Simulation summary

TaZnAl2 [I-4m2]
functional: WC
unit cell volume: 122.9 Å³
number of atoms in the cell: 8

FeCo8 [I4/mmm]
functional: PBEsol
conventional cell volume (Z = 2): 188.7 Å³

InGaS2 [R3m]
functional: PBE+D3(BJ)
volume of the unit cell (hexagonal axes): 284.4 Å³
number of formula units Z: 3
volume per atom: 23.70 Å³

SmRuH4 [Cmcm, no. 63]
functional: HSE06+D3
cell volume (24 atoms): 215.5 Å³

InNbO3 [R-3, no. 148]
functional: HSE06
unit cell volume (hexagonal axes, Z = 6): 571.2 Å³

SnPbSi2O8 [C2/m, no. 12]
functional: LAK
unit cell volume: 250.4 Å³
number of formula units Z: 2

PrRu2B2 [Fddd, no. 70]
functional: r2SCAN
unit cell volume (Z = 8): 597.2 Å³

HoAu3 [Pmmn, no. 59]
functional: revPBE+D3
conventional cell volume: 150.7 Å³
number of atoms in the cell: 8

Y2ScInN4 [Pmmm, no. 47]
functional: PBEsol
unit-cell volume (8 atoms): 105.5 Å³

RhPS [P213, no. 198]
functional: r2SCAN+rVV10
cell volume: 180.4 Å³
number of formula units Z: 4

CsVOBr4 [C2, no. 5]
functional: PET-OMAD-S (machine-learned potential)
unit cell volume: 425.2 Å³
number of atoms in the cell: 14

Pd2Ga3 [P-3m1, no. 164]
functional: PET-OMat-S (machine-learned potential)
cell volume V (Z = 1): 85.00 Å³

Pt3In [I4/mmm, no. 139]
functional: r2SCAN
conventional cell volume: 130.4 Å³
number of formula units Z: 2
volume per atom: 16.31 Å³

ordered MnAs0.5P0.5 [Pmmn, no. 59]
functional: r2SCAN
cell volume: 127.0 Å³
number of atoms in the cell: 8

LiSmPd2P2 [P-3m1, no. 164]
functional: CHGNet 0.3.0 (machine-learned potential)
cell volume V (Z = 1): 101.0 Å³
volume per atom: 16.84 Å³

As2Se3 [P-3m1, no. 164]
functional: LDA
cell volume V (Z = 1): 110.9 Å³

MgCoAl5 [P4/mmm, no. 123]
functional: r2SCAN
unit-cell volume: 111.4 Å³
number of formula units Z: 1
volume per atom: 15.91 Å³

WMoO5 [Pc, no. 7]
functional: r2SCAN+rVV10
unit-cell volume: 658.6 Å³
number of formula units Z: 8

PbZn2SeTe2 [Cm, no. 8]
functional: r2SCAN
conventional cell volume: 374.8 Å³
number of atoms in the cell: 12

hexagonal close-packed Ni
functional: PBEsol
unit cell volume: 20.81 Å³
number of atoms in the cell: 2
volume per atom: 10.41 Å³

CuPt-ordered InGaSb2 [R3m]
functional: r2SCAN
cell volume (hexagonal axes): 384.9 Å³
number of formula units Z: 3

RbScO2 [P4/nmm, no. 129]
functional: LDA
volume of the conventional unit cell (Z = 2): 131.5 Å³

MoSi2-type Ti2Pd [I4/mmm]
functional: MEAM (force field)
remark: doubtful: it relaxed to a cell whose proportions differ from the given one's by over 8%
cell volume V: 96.49 Å³
number of atoms in the cell: 6

LiIn2NbO6 [R3]
functional: PBEsol
unit cell volume (hexagonal axes, Z = 3): 362.5 Å³